DFT results

DFT-r2SCAN run on SrBPO5 (space group P3121) finished: u_rms of Sr along c at 298 K = 0.087 Å, rms thermal displacement of Sr atoms normal to the c axis at 298 K = 0.085 Å, u_rms of B along c at 298 K = 0.070 Å, rms thermal displacement of B atoms normal to the c axis at 298 K = 0.081 Å, u_rms of P along c at 298 K = 0.067 Å, rms thermal displacement of P atoms normal to the c axis at 298 K = 0.068 Å
DFT-r2SCAN run on Ag2ZnC2O6 (space group R-3) finished: u_rms of O along c at 298 K = 0.152 Å, rms thermal displacement of O atoms normal to the c axis at 298 K = 0.112 Å
DFT-r2SCAN run on Ba2GdB2O6Cl (space group P21/m) finished: rms displacement u_rms of B along [100] at T = 298 K = 0.081 Å, B rms displacement from equilibrium along b, ⟨u_b²⟩^(1/2), at 298 K = 0.085 Å, u_rms of B along c at 298 K = 0.091 Å, rms displacement u_rms of O along [100] at T = 298 K = 0.100 Å, O rms displacement from equilibrium along b, ⟨u_b²⟩^(1/2), at 298 K = 0.102 Å, u_rms of O along c at 298 K = 0.121 Å
DFT-r2SCAN run on SnCu2SeS2 (space group Cmc21) finished: rms displacement u_rms of Cu along [100] at T = 298 K = 0.135 Å, Cu rms displacement from equilibrium along b, ⟨u_b²⟩^(1/2), at 298 K = 0.133 Å, u_rms of Cu along c at 298 K = 0.128 Å, rms displacement u_rms of Sn along [100] at T = 298 K = 0.101 Å, Sn rms displacement from equilibrium along b, ⟨u_b²⟩^(1/2), at 298 K = 0.103 Å, u_rms of Sn along c at 298 K = 0.101 Å
r2SCAN+U run on MnTaO4 (space group P-1) finished: rms displacement u_rms of Mn along [100] at T = 298 K = 0.066 Å, Mn rms displacement from equilibrium along b, ⟨u_b²⟩^(1/2), at 298 K = 0.060 Å, u_rms of Mn along c at 298 K = 0.071 Å, rms displacement u_rms of Ta along [100] at T = 298 K = 0.061 Å, Ta rms displacement from equilibrium along b, ⟨u_b²⟩^(1/2), at 298 K = 0.056 Å, u_rms of Ta along c at 298 K = 0.060 Å
DFT-r2SCAN run on barium rhodium niobium oxide Ba2RhNbO6 (space group P63/mmc) finished: u_rms of O along c at 298 K = 0.083 Å, rms thermal displacement of O atoms normal to the c axis at 298 K = 0.083 Å
r2SCAN+rVV10 run on GeAsSe (space group C2/m) finished: rms displacement u_rms of Ge along [100] at T = 298 K = 0.120 Å, Ge rms displacement from equilibrium along b, ⟨u_b²⟩^(1/2), at 298 K = 0.105 Å, u_rms of Ge along c at 298 K = 0.095 Å, rms displacement u_rms of As along [100] at T = 298 K = 0.117 Å, As rms displacement from equilibrium along b, ⟨u_b²⟩^(1/2), at 298 K = 0.107 Å, u_rms of As along c at 298 K = 0.100 Å
r2SCAN+rVV10 run on potassium lithium indium arsenide K2LiInAs2 (space group Cmce) finished: rms displacement u_rms of In along [100] at T = 298 K = 0.098 Å, In rms displacement from equilibrium along b, ⟨u_b²⟩^(1/2), at 298 K = 0.110 Å, u_rms of In along c at 298 K = 0.102 Å, rms displacement u_rms of As along [100] at T = 298 K = 0.104 Å, As rms displacement from equilibrium along b, ⟨u_b²⟩^(1/2), at 298 K = 0.112 Å, u_rms of As along c at 298 K = 0.105 Å
r2SCAN+rVV10 run on ordered Mg0.5Zn0.5Se (space group Pna21) finished: rms displacement u_rms of Se along [100] at T = 298 K = 0.108 Å, Se rms displacement from equilibrium along b, ⟨u_b²⟩^(1/2), at 298 K = 0.107 Å, u_rms of Se along c at 298 K = 0.108 Å